Calculated properties

Q: What does r2SCAN meta-GGA give for SrSnS$_{2}$ (Fd$\bar{3}$m)?
A: The CBM effective mass is 0.38 m0.

Task: estimate the DFT-LDA result for CaH$_{4}$CdO$_{4}$ (P2/m).
Answer: CBM effective mass 0.39 m0

Q: What does DFT (PBEsol) give for ScAlN$_{2}$ (P4/mmm) (uniaxially strained by +3.6% along [110], zero transverse strain)?
A: The CBM effective mass is 0.24 m0.

Q: What does DFT-LDA give for rock salt KCl (at 4 gigapascals)?
A: The CBM effective mass is 0.40 m0.
Experiment gives KCl (Fm-3m) at ambient pressure an electron mass of 0.922 m_e (polaron mass, cyclotron resonance).

Task: estimate the r2SCAN meta-GGA result for kappa-Al$_{2}$O$_{3}$.
Answer: CBM effective mass 0.39 m0

Q: What does DFT (PBEsol) give for BAlN$_{2}$ (P$\bar{4}$m2)?
A: The CBM effective mass is 0.42 m0.

Task: estimate the DFT (PBE) result for Ca$_{2}$ZnAs$_{2}$ (I4/mmm).
Answer: CBM effective mass 0.69 m0

Task: estimate the r2SCAN meta-GGA result for MgSbAsO$_{6}$ (P312).
Answer: CBM effective mass 0.36 m0

Task: estimate the r2SCAN meta-GGA result for K2NiF4-type Ba$_{2}$SnO$_{4}$.
Answer: CBM effective mass 0.41 m0

Q: What does r2SCAN meta-GGA give for CaThN$_{2}$ (R$\bar{3}$m)?
A: The CBM effective mass is 0.49 m0.

Q: What does revPBE give for InAlSb$_{2}$ (P$\bar{4}$m2) (-1% isotropic strain within the (110) plane)?
A: The CBM effective mass is 0.05 m0.

Q: What does DFT (PBEsol) give for NaNbS2 (P63/mmc) (-0.5% uniaxial strain along [0001])?
A: The CBM effective mass is 0.55 m0.

Q: What does r²SCAN+D4 give for rock salt NaF (uniaxial strain ε = -3% along [110])?
A: The CBM effective mass is 0.57 m0.

Q: What does r2SCAN meta-GGA give for Li4Cu2SbAs (I-42d)?
A: The CBM effective mass is 0.39 m0.

Task: estimate the GLLB-SC result for CaMg$_{2}$Sb$_{2}$ (P$\bar{3}$m1).
Answer: CBM effective mass 0.32 m0

Q: What does r2SCAN meta-GGA give for forsterite (Mg$_{2}$SiO$_{4}$) (Pnma) (uniaxial strain ε = +1.5% along [100])?
A: The CBM effective mass is 0.42 m0.

Q: What does WC give for Ga2AlPSb2 (I-4m2)?
A: The CBM effective mass is 0.18 m0.

Q: What does DFT-LDA give for anti-CdCl2-type Cs$_{2}$O (R$\bar{3}$m) (at 1.5 gigapascals)?
A: The CBM effective mass is 0.32 m0.

Q: What does DFT (PBE) give for YGaN2 (P3m1) (-1% biaxial strain in the (0001) plane)?
A: The CBM effective mass is 0.14 m0.

Task: estimate the PBE+D3(BJ) result for β-Si3N4 (P63/m) (+1% biaxial strain in the (10-10) plane, other dimensions held).
Answer: CBM effective mass 0.50 m0
Measurements on Si3N4 (amorphous) find an electron mass of 0.5 m_e (film, approximate value).

Q: What does DFT (PBE) give for HfNiGe (F$\bar{4}$3m)?
A: The CBM effective mass is 0.64 m0.

Task: estimate the r²SCAN+rVV10 result for cubic perovskite RbPbI$_{3}$.
Answer: CBM effective mass 0.21 m0

Task: estimate the DFT-LDA result for InGaAl4N6 (Cm).
Answer: CBM effective mass 0.27 m0

Task: estimate the PBE+D3(BJ) result for rock salt BaS (+1% isotropic strain within the (001) plane) (remark: doubtful).
Answer: CBM effective mass 0.43 m0